Computed values

| compound | symmetry | theory | result |
|---|---|---|---|
| In2 Te1 | P-3m1 | r2SCAN-L | unit cell volume 96.37 Å³; number of formula units Z 1 |
| N1 Nb1 Zr1 | P4/nmm | r2SCAN | unit cell volume (Z = 2) 86.74 Å³; volume per atom 14.46 Å³ |
| C₁₆H₁₄IN₃O₂ | P1 | r2SCAN+rVV10 | unit cell volume (36 atoms) 368.3 Å³; volume per atom 10.23 Å³ |
| S2 Sn1 Te2 Ti1 | P-3m1 | r2SCAN+rVV10 | unit cell volume 153.7 Å³; number of formula units Z 1 |
| Ba1 Ca1 Cu2 Se4 | P4/mmm | MACE-MPA-0 (machine-learned potential) | unit cell volume 205.6 Å³; number of formula units Z 1 |
| Ac1 Cs2 La1 S3 Se1 | Pm | MACE-MPA-0+D3(BJ) (machine-learned potential) | unit cell volume 268.2 Å³; number of atoms in the cell 8 |
| Ga3 Ge4 Rh3 | R-3m | r2SCAN | unit cell volume (hexagonal axes, 60 atoms) 982.8 Å³ |
| Cu4 Mo1 Rh1 | F-43m | SOGGA | unit cell volume 290.2 Å³; number of formula units Z 4; volume per atom 12.09 Å³ |
| Nb1 Ta1 | Cmmm | PBE+SOC | unit cell volume 72.88 Å³; number of formula units Z 2 |
| orthorhombic GeSe | - | PET-MAD (a learned potential that was trained on r2SCAN), at its own relaxed structure and not DFT's | unit cell volume 198.5 Å³; number of atoms in the cell 8 |
| Sr4S3 | R-3m | r2SCAN+rVV10 | unit cell volume (hexagonal axes) 655.4 Å³; number of formula units Z 3 |
| Ca3 Ga1 N1 | Pm-3m | r2SCAN | unit cell volume (Z = 1) 114.2 Å³; volume per atom 22.85 Å³ |
| Cd3 Hg2 S4 Se1 | R3m | vdW-DF2 | unit cell volume (hexagonal axes, 30 atoms) 885.5 Å³ |
| Al1 In1 N1 Sb1 | P3m1 | CHGNet 0.3.0 (machine-learned potential) | unit cell volume 87.23 Å³; number of atoms in the cell 4 |
| ScSbTe | I4/mmm | PET-OMAD-S (machine-learned potential) | unit cell volume 296.6 Å³; number of atoms in the cell 12 |
| AgAlCl4 | P-1 | PET-OMat-S+D3(BJ) (machine-learned potential) | unit cell volume 134.7 Å³; number of atoms in the cell 6 |
| As1 B3 P2 | Cmc2₁ | SevenNet-l3i5 (machine-learned potential) | unit cell volume 297.7 Å³; number of atoms in the cell 24; volume per atom 12.40 Å³ |
| Al1 As2 Ga1 | P3m1 | PBE | unit cell volume 94.40 Å³; number of atoms in the cell 4 |
| Hg1 Se2 Zn1 | P-4m2 | Stillinger-Weber (force field) | unit cell volume 101.3 Å³; number of formula units Z 1; volume per atom 25.32 Å³ |
| Au1 Hf1 Pd2 | P4/mmm | MACE-MPA-0 (machine-learned potential) | unit cell volume 69.31 Å³; number of atoms in the cell 4 |
| CuSbTe2 | R-3m | SevenNet-0 (machine-learned potential) | unit cell volume (hexagonal axes, Z = 3) 311.5 Å³ |
| Bi1 Cd1 Na1 | F-43m | r2SCAN+rVV10 | unit cell volume 351.7 Å³; number of atoms in the cell 12 |
| Ge2 Ni1 Ru1 | P2₁ | PBE | unit cell volume (8 atoms) 110.3 Å³ |
| Fe3Co2 | I4/mmm | PBEsol | unit cell volume (10 atoms) 110.0 Å³ |
| orthorhombic LaLuO₃ | - | HSE06 | unit cell volume (Z = 4) 293.4 Å³; volume per atom 14.67 Å³ |
| C1 Ni1 Si1 Y1 | P4/nmm | r2SCAN | unit cell volume (8 atoms) 115.0 Å³ |
| Ag1 Ga1 La4 O8 | C2/m | PBEsol | unit cell volume 408.3 Å³; number of formula units Z 2 |
| S7 Sc2 Si2 | C2/m | PBEsol | unit cell volume (22 atoms) 477.0 Å³ |
| Pb1 W3 | Pm-3n | PBEsol | unit cell volume 136.2 Å³; number of formula units Z 2 |
| Br6 Pd1 Sr1 | R-3 | PBEsol | unit cell volume (hexagonal axes, 24 atoms) 701.2 Å³ |
| MgCoO2 | P4/mmm | r2SCAN+U | unit cell volume (4 atoms) 37.92 Å³; volume per atom 9.480 Å³ |
| LuCuS2 | P3m1 | PET-OMAD-S (machine-learned potential) | unit cell volume (Z = 1) 74.99 Å³; volume per atom 18.75 Å³ |